Calculated properties

DFT (PBEsol) predicts that trigonal InGa3N3As (P3m1) has a lowest zone-center optical phonon frequency (negative if imaginary) of 54.14 cm⁻¹.
r2SCAN meta-GGA predicts that tetragonal BaLaBiCuO5 (P4mm) has a band gap pressure coefficient of 1.0 meV/GPa, a calculated bandgap volume deformation potential αV of -0.10 eV, a calculated direct-gap volume deformation potential aV of -0.11 eV, a logarithmic volume derivative of the magnetic moment of -0.03 and a bulk modulus −V(∂P/∂V) of 97.0 GPa.